DFT-r2SCAN run on Mn5Fe3 (R32) (remark: doubtful) finished: conventional cell volume (hexagonal axes, 24 atoms) = 311.5 Å³
DFT (LDA) run on hafnium indium tin nitride (Hf4InSnN2) (P-6m2) finished: conventional cell volume (8 atoms) = 127.5 Å³
DFT-r2SCAN run on Zr-Nb-Al compound ZrNbAl6 (P4/mmm) finished: conventional cell volume (8 atoms) = 132.7 Å³
SOGGA run on Cd2Hg2Se3Te (R3m) finished: conventional cell volume (hexagonal axes, 24 atoms) = 712.0 Å³
DFT-r2SCAN run on Nb-Cu-Al compound Nb5CuAl4 (P4/mmm) finished: conventional cell volume = 162.7 Å³, number of formula units Z = 1, volume per atom = 16.27 Å³
DFT-PBE run on pyr-FeF3 finished: conventional cell volume = 1143 Å³, number of formula units Z = 16, volume per atom = 17.86 Å³
DFT-r2SCAN run on La5FeGe3 (P63/mcm) finished: conventional cell volume = 511.7 Å³, number of formula units Z = 2
DFT-PBEsol run on K3Tl2AuO2Te (P-4m2) finished: conventional cell volume (Z = 1) = 255.4 Å³